| Formula | Space group | Functional | Result |
|---|---|---|---|
| cadmium diphosphide | P21/c, monoclinic | DFT-r2SCAN | unit cell volume (Z = 8) 564.0 Å³ |
| h-barium metatitanate | - | DFT-r2SCAN | volume of the conventional unit cell 396.3 Å³; number of atoms in the cell 30 |
| Be2Cd2Se3Te | P3m1, trigonal | DFT-PBEsol | cell volume V 189.5 Å³; number of formula units Z 1 |
| RbCo2SbCl8 | R-3, rhombohedral | r2SCAN+U+rVV10 | unit cell volume (hexagonal axes) 948.6 Å³; number of atoms in the cell 36 |
| SrTi(BO3)2 | R-3 | DFT-r2SCAN | unit cell volume (hexagonal axes, Z = 3) 337.8 Å³ |
| Au2InAlS2Se2 | C2, monoclinic | r2SCANh | unit cell volume 398.5 Å³; number of formula units Z 2 |
| YAg2 | I4/mmm, tetragonal | BLYP | cell volume (Z = 2) 137.9 Å³ |
| AgAu2 | C2/m, monoclinic | SevenNet-l3i5 (machine-learned potential) | unit cell volume (12 atoms) 217.0 Å³ |
| K2Si2O5 | Cc | BEEF-vdW | cell volume V (Z = 12) 1731 Å³ |
| Ag2SiSe3 | Cm | PET-MAD-S 1.6 (machine-learned potential) | unit cell volume (Z = 2) 294.5 Å³ |
| Li2NbI6 | R-3, rhombohedral | r2SCAN+rVV10 | unit cell volume (hexagonal axes, Z = 3) 889.4 Å³ |
| Ba2Y2Si2O | I4/mmm | rMS-RPBEl | cell volume 391.5 Å³; number of formula units Z 2; volume per atom 27.96 Å³ |